First-principles data

Cs2MnTe2 (Ibam) was studied in r²SCAN+rVV10, where its Mn–Te nearest-neighbor distance equals 2.75 angstrom and its Cs–Te nearest-neighbor distance equals 3.80 angstrom.